Within r²SCAN, Mo2Cu2O5 in C2/m is found to have a net magnetic moment of 0.00 μB/formula unit.